Computed values

| compound | space group | method | E_f [eV/atom] |
|---|---|---|---|
| Cs2SnP2Se6 | P21/c, monoclinic | optB86b-vdW | -0.62 |
| Hf3TaC4 | Pm-3m | TPSS | -1.05 |
| HfZr3N | Pmn21, orthorhombic | DFT-r2SCAN | -0.82 |
| Cs3OsF7 | P4/mbm, tetragonal | DFT-r2SCAN | -2.60 |